With r²SCAN, we obtain for NpRu2 (Fd-3m) a formation energy relative to the convex hull of 0.0 meV atom⁻¹, an atomization energy per atom of 5.87 eV/atom, a density of states at the Fermi level of 0.96 per eV per atom, a γ_band of 6.78 mJ/(mol K²), a crystal density of 13.78 g/cm3 and a SOC-corrected formation energy of -0.229 eV/atom. Calculations on Ga₆PdY₂ (Fm-3m) with r²SCAN yield a formation energy relative to the convex hull of 23 meV atom⁻¹, an atomization energy per atom of 3.93 eV/atom, a density of states at the Fermi level of 0.24 per eV per atom, a γ_band of 5.04 mJ/(mol K²) and a crystal density of 6.96 g/cm3. With r²SCAN, we obtain for Ga₄NiYb (Cmcm) a formation energy relative to the convex hull of 0.0 meV atom⁻¹, an atomization energy per atom of 3.53 eV/atom, a density of states at the Fermi level of 0.37 per eV per atom, a γ_band of 5.22 mJ/(mol K²), a crystal density of 8.50 g/cm3 and a SOC-corrected formation energy of -0.534 eV/atom. With r²SCAN, we obtain for Ti6Sn2Sb (P-62m) a formation energy relative to the convex hull of 66 meV atom⁻¹, an atomization energy per atom of 4.50 eV/atom, a density of states at the Fermi level of 0.47 per eV per atom, a γ_band of 9.99 mJ/(mol K²), a crystal density of 6.28 g/cm3 and a SOC-corrected formation energy of -0.373 eV/atom. Calculations on HfTe₅ (Cmcm) with r2SCAN+rVV10 yield a formation energy relative to the convex hull of 0.0 meV atom⁻¹, an atomization energy per atom of 3.70 eV/atom, a density of states at the Fermi level of 0.04 per eV per atom, a γ_band of 0.48 mJ/(mol K²), a crystal density of 6.72 g/cm3 and a SOC-corrected formation energy of -0.497 eV/atom. In experiments on it, the density is 6.858 g/cm³ (X-ray lattice constants). Calculations on P₄Pd (C2/c) with r²SCAN yield a formation energy relative to the convex hull of 119 meV atom⁻¹, an atomization energy per atom of 3.71 eV/atom, a density of states at the Fermi level of 0.47 per eV per atom, a γ_band of 5.55 mJ/(mol K²) and a crystal density of 4.42 g/cm3. Calculations on ordered Hf₀.₅Zr₀.₅Cu (P4/mmm) with r²SCAN yield a formation energy relative to the convex hull of 54 meV atom⁻¹, an atomization energy per atom of 5.08 eV/atom, a density of states at the Fermi level of 0.62 per eV per atom, a γ_band of 2.92 mJ/(mol K²), a crystal density of 9.64 g/cm3 and a SOC-corrected formation energy of -0.122 eV/atom. Calculations on Y3Pd4As4 (Immm) with r²SCAN yield a formation energy relative to the convex hull of 34 meV atom⁻¹, an atomization energy per atom of 4.78 eV/atom, a density of states at the Fermi level of 0.28 per eV per atom, a γ_band of 7.3 mJ/(mol K²) and a crystal density of 7.97 g/cm3.